DFT results

* InMoO4 (Cmmm, no. 65): r²SCAN+U heat capacity at constant volume (50 K) 15.6 J/(mol K), heat capacity at constant volume (100 K) 45.0 J/(mol K), heat capacity at constant volume (200 K) 89.4 J/(mol K), heat capacity at constant volume (298 K) 113.4 J/(mol K), heat capacity at constant volume (600 K) 138.6 J/(mol K), heat capacity at constant volume (1000 K) 145.2 J/(mol K)
* Ba2MgZrSe5 (Cmc21): r²SCAN+rVV10 heat capacity at constant volume (50 K) 93.6 J/(mol K), heat capacity at constant volume (100 K) 164.7 J/(mol K), heat capacity at constant volume (200 K) 204.3 J/(mol K), heat capacity at constant volume (298 K) 215.1 J/(mol K), heat capacity at constant volume (600 K) 222.3 J/(mol K), heat capacity at constant volume (1000 K) 223.2 J/(mol K)
* TlNdMo2O8 (P4/nnc, no. 126): r²SCAN heat capacity at constant volume (50 K) 66 J/(mol K), heat capacity at constant volume (100 K) 127 J/(mol K), heat capacity at constant volume (200 K) 196 J/(mol K), heat capacity at constant volume (298 K) 230 J/(mol K), heat capacity at constant volume (600 K) 275 J/(mol K), heat capacity at constant volume (1000 K) 289 J/(mol K)
* ThRhSb (F-43m, no. 216): r²SCAN+rVV10 heat capacity at constant volume (50 K) 33.6 J/(mol K), heat capacity at constant volume (100 K) 59.4 J/(mol K), heat capacity at constant volume (200 K) 70.5 J/(mol K), heat capacity at constant volume (298 K) 72.9 J/(mol K), heat capacity at constant volume (600 K) 74.4 J/(mol K), heat capacity at constant volume (1000 K) 74.7 J/(mol K)
* CaHgO2 (R-3m, no. 166): r²SCAN heat capacity at constant volume (50 K) 22.8 J/(mol K), heat capacity at constant volume (100 K) 44.4 J/(mol K), heat capacity at constant volume (200 K) 70.8 J/(mol K), heat capacity at constant volume (298 K) 83.2 J/(mol K), heat capacity at constant volume (600 K) 94.8 J/(mol K), heat capacity at constant volume (1000 K) 98.0 J/(mol K)
* B2 nickel monosilicide (NiSi): r²SCAN heat capacity at constant volume (50 K) 10.8 J/(mol K), heat capacity at constant volume (100 K) 26.0 J/(mol K), heat capacity at constant volume (200 K) 40.6 J/(mol K), heat capacity at constant volume (298 K) 45.2 J/(mol K), heat capacity at constant volume (600 K) 48.6 J/(mol K), heat capacity at constant volume (1000 K) 49.4 J/(mol K); vs measured: NiSi (Pnma): heat capacity = 45.63 J/(mol K) (293 K)
* NiRe2O8 (nickel(II) perrhenate) (C2/m, no. 12): r²SCAN+U+rVV10 heat capacity at constant volume (50 K) 51 J/(mol K), heat capacity at constant volume (100 K) 104 J/(mol K), heat capacity at constant volume (200 K) 167 J/(mol K), heat capacity at constant volume (298 K) 199 J/(mol K), heat capacity at constant volume (600 K) 245 J/(mol K), heat capacity at constant volume (1000 K) 262 J/(mol K)
* Ba3Co10O17 (R-3m): r²SCAN+U heat capacity at constant volume (50 K) 78 J/(mol K), heat capacity at constant volume (100 K) 222 J/(mol K), heat capacity at constant volume (200 K) 456 J/(mol K), heat capacity at constant volume (298 K) 579 J/(mol K), heat capacity at constant volume (600 K) 699 J/(mol K), heat capacity at constant volume (1000 K) 729 J/(mol K)
* Ag2SeO3 (silver(I) selenite) (P21/c, no. 14): r²SCAN heat capacity at constant volume (50 K) 52.8 J/(mol K), heat capacity at constant volume (100 K) 82.8 J/(mol K), heat capacity at constant volume (200 K) 111.0 J/(mol K), heat capacity at constant volume (298 K) 126.0 J/(mol K), heat capacity at constant volume (600 K) 142.2 J/(mol K), heat capacity at constant volume (1000 K) 146.4 J/(mol K)
* PdSe6Br2 (P-1, no. 2): r²SCAN+rVV10 heat capacity at constant volume (50 K) 99.9 J/(mol K), heat capacity at constant volume (100 K) 162.0 J/(mol K), heat capacity at constant volume (200 K) 203.4 J/(mol K), heat capacity at constant volume (298 K) 214.2 J/(mol K), heat capacity at constant volume (600 K) 222.3 J/(mol K), heat capacity at constant volume (1000 K) 223.2 J/(mol K)
* Rb3MnCl5 (I4/mcm, no. 140): r²SCAN+U+rVV10 heat capacity at constant volume (50 K) 119.7 J/(mol K), heat capacity at constant volume (100 K) 175.5 J/(mol K), heat capacity at constant volume (200 K) 207.0 J/(mol K), heat capacity at constant volume (298 K) 216.0 J/(mol K), heat capacity at constant volume (600 K) 222.3 J/(mol K), heat capacity at constant volume (1000 K) 224.1 J/(mol K)
* Na2FeF5 (C2/c, no. 15): r²SCAN+U heat capacity at constant volume (50 K) 34.4 J/(mol K), heat capacity at constant volume (100 K) 88.0 J/(mol K), heat capacity at constant volume (200 K) 148.0 J/(mol K), heat capacity at constant volume (298 K) 172.0 J/(mol K), heat capacity at constant volume (600 K) 192.0 J/(mol K), heat capacity at constant volume (1000 K) 196.8 J/(mol K)
* MgNiF5 (P21/c, no. 14): r²SCAN+U heat capacity at constant volume (50 K) 19.6 J/(mol K), heat capacity at constant volume (100 K) 59.5 J/(mol K), heat capacity at constant volume (200 K) 114.8 J/(mol K), heat capacity at constant volume (298 K) 140.7 J/(mol K), heat capacity at constant volume (600 K) 164.5 J/(mol K), heat capacity at constant volume (1000 K) 170.8 J/(mol K)
* C5H8F4N2O (C2/c, no. 15): r²SCAN+rVV10 heat capacity at constant volume (50 K) 58 J/(mol K), heat capacity at constant volume (100 K) 98 J/(mol K), heat capacity at constant volume (200 K) 152 J/(mol K), heat capacity at constant volume (298 K) 202 J/(mol K), heat capacity at constant volume (600 K) 322 J/(mol K), heat capacity at constant volume (1000 K) 398 J/(mol K)
* ZnSeO3 (zinc selenite) (Pbca, no. 61): r²SCAN heat capacity at constant volume (50 K) 20.5 J/(mol K), heat capacity at constant volume (100 K) 46.5 J/(mol K), heat capacity at constant volume (200 K) 78.5 J/(mol K), heat capacity at constant volume (298 K) 95.5 J/(mol K), heat capacity at constant volume (600 K) 115.0 J/(mol K), heat capacity at constant volume (1000 K) 121.0 J/(mol K)
* Cu2NiMn3O8 (R-3m, no. 166): r²SCAN+U heat capacity at constant volume (50 K) 29 J/(mol K), heat capacity at constant volume (100 K) 95 J/(mol K), heat capacity at constant volume (200 K) 210 J/(mol K), heat capacity at constant volume (298 K) 270 J/(mol K), heat capacity at constant volume (600 K) 326 J/(mol K), heat capacity at constant volume (1000 K) 340 J/(mol K)
* FeNbTe3 (P21/m): r²SCAN+rVV10 heat capacity at constant volume (50 K) 48.0 J/(mol K), heat capacity at constant volume (100 K) 89.0 J/(mol K), heat capacity at constant volume (200 K) 113.5 J/(mol K), heat capacity at constant volume (298 K) 119.5 J/(mol K), heat capacity at constant volume (600 K) 123.5 J/(mol K), heat capacity at constant volume (1000 K) 124.0 J/(mol K)
* chalcopyrite magnesium silicon arsenide (MgSiAs2): r²SCAN heat capacity at constant volume (50 K) 22.4 J/(mol K), heat capacity at constant volume (100 K) 48.8 J/(mol K), heat capacity at constant volume (200 K) 78.0 J/(mol K), heat capacity at constant volume (298 K) 88.4 J/(mol K), heat capacity at constant volume (600 K) 96.8 J/(mol K), heat capacity at constant volume (1000 K) 98.8 J/(mol K)
* Al2CO (Pna21): r²SCAN heat capacity at constant volume (50 K) 2.8 J/(mol K), heat capacity at constant volume (100 K) 16.0 J/(mol K), heat capacity at constant volume (200 K) 46.0 J/(mol K), heat capacity at constant volume (298 K) 65.6 J/(mol K), heat capacity at constant volume (600 K) 88.4 J/(mol K), heat capacity at constant volume (1000 K) 95.2 J/(mol K)
* monoclinic trisodium hexafluoroferrate (Na3FeF6): r²SCAN+U heat capacity at constant volume (50 K) 44 J/(mol K), heat capacity at constant volume (100 K) 113 J/(mol K), heat capacity at constant volume (200 K) 188 J/(mol K), heat capacity at constant volume (298 K) 217 J/(mol K), heat capacity at constant volume (600 K) 240 J/(mol K), heat capacity at constant volume (1000 K) 246 J/(mol K)